Calculated properties

* GaNbO4 in C2/m: HSE06+BSE binding energy of the lowest direct exciton 1.017 eV, energy of the lowest bright exciton 4.677 eV, refractive index at 589 nm with excitons 2.153
* TbRu2CP in Cmcm: r²SCAN bulk modulus 205 GPa
* NpRh3H in Pm-3m: r²SCAN electrons per atom (filled shells, Np 6d) 2.7, band centre from the Fermi level (filled shells, Np 6d) -3.18 eV, electrons per atom (filled shells, Np 5f) 3.9, band centre from the Fermi level (filled shells, Np 5f) -1.07 eV, electrons per atom (filled shells, Rh 4d) 8.2, band centre from the Fermi level (filled shells, Rh 4d) -2.66 eV
* MnNiIrGa in I-4m2: r²SCAN interband ε2 (0.5 eV) 14, interband ε2 (0.75 eV) 28, interband ε2 (1 eV) 45, interband ε2 (1.25 eV) 45, interband ε2 (1.5 eV) 35, interband ε2 (2 eV) 36
* ZrGa in I41/amd: r²SCAN plasma frequency 3.25 eV, rms Fermi velocity 4.07 ×10⁵ m/s, resistivity times mean free path 19.7 ×10⁻¹⁶ Ω m², lowest plasma frequency 2.16 eV, highest plasma frequency 3.67 eV, resistivity times mean free path along best axis 15.4 ×10⁻¹⁶ Ω m²
* In(SeO3)F in P21/m: r²SCAN electronic permittivity 3.09, ionic permittivity 4.76, refractive index 1.76, birefringence 0.242, reflectance below the gap 0.075, electronic polarisability 8.84 Å³ per formula unit
* Zr5TiN6 in C2/m: r²SCAN nearest neighbours (Ti–N) 2.22 Å, nearest neighbours (Zr–N) 2.26 Å
* YMn10Fe2 in C2221: r²SCAN mean Bader charge (Y) 1.64 e, mean Bader charge (Mn) -0.04 e, mean Bader charge (Fe) -0.62 e